{"compound": "SrGa2O4", "space_group": "Pnma", "method": "r2SCAN", "unit cell volume [Å³]": 307.7, "number of atoms in the cell": 28}
{"compound": "cubic Sc-Ni-Ga compound Sc2NiGa", "space_group": "Fm-3m, cubic", "method": "r2SCAN", "unit cell volume [Å³]": 275.7, "number of atoms in the cell": 16}
{"compound": "monoclinic Ni-Cu-Ag-Al compound NiCu2AgAl", "space_group": "Pm, monoclinic", "method": "WC", "conventional cell volume [Å³]": 131.4, "number of atoms in the cell": 10}
{"compound": "orthorhombic SnGeSe4", "space_group": "Cmmm, orthorhombic", "method": "PBEsol", "volume of the conventional unit cell (12 atoms) [Å³]": 303.7}
{"compound": "Ti4TaCo3", "space_group": "P4/mmm", "method": "PET-OMat-S (machine-learned potential)", "unit cell volume [Å³]": 114.5, "number of atoms in the cell": 8, "volume per atom [Å³]": 14.31}
{"compound": "cubic Zn-Pd-Cu compound ZnPd2Cu", "space_group": "Fm-3m, cubic", "method": "HSE03", "volume of the unit cell (16 atoms) [Å³]": 220.6}
{"compound": "tetragonal CaCoMnGe2 (calcium cobalt manganese germanide)", "space_group": "I-4m2, tetragonal", "method": "PBEsol", "volume of the unit cell [Å³]": 161.8, "number of atoms in the cell": 10}
{"compound": "Ag2VAsO6", "space_group": "P-1", "method": "PBE+U", "cell volume (20 atoms) [Å³]": 281.0}
{"compound": "rhombohedral Ba6Mo3WO18 (barium molybdenum tungsten oxide)", "space_group": "R3, rhombohedral", "method": "PBEsol", "unit cell volume (hexagonal axes, 84 atoms) [Å³]": 1214, "volume per atom [Å³]": 14.46}
{"compound": "orthorhombic Ca-Ni-Pd-In compound Ca6NiPd2In3", "space_group": "Cmmm, orthorhombic", "method": "HSE06", "unit-cell volume (24 atoms) [Å³]": 601.9}
{"compound": "BaLa4Bi4Te", "space_group": "I4/mmm", "method": "r2SCAN", "unit cell volume (20 atoms) [Å³]": 764.0, "volume per atom [Å³]": 38.20}
{"compound": "Y3ScGa2N6", "space_group": "Pmmm", "method": "r2SCAN", "volume of the unit cell (12 atoms) [Å³]": 153.2}
{"compound": "tetragonal Sc2CuO4 (scandium copper oxide)", "space_group": "P4/ncc, tetragonal", "method": "r2SCAN", "remark": "not the ground state", "unit cell volume [Å³]": 313.5, "number of formula units Z": 4}
{"compound": "tetragonal Mn-Fe compound Mn4Fe", "space_group": "I4/m, tetragonal", "method": "MACE-MPA-0 (machine-learned potential)", "remark": "doubtful: it relaxed to a cell whose proportions differ from the given one's by over 8%", "unit cell volume [Å³]": 110.2, "number of atoms in the cell": 10, "volume per atom [Å³]": 11.02}
{"compound": "TiTa3WB5O20", "space_group": "I41md", "method": "HSE06", "unit-cell volume (120 atoms) [Å³]": 1036}
{"compound": "hexagonal Ag-Pt-Au compound AgPtAu2", "space_group": "P-6m2, hexagonal", "method": "MACE-MPA-0 (machine-learned potential)", "unit cell volume (Z = 1) [Å³]": 69.33}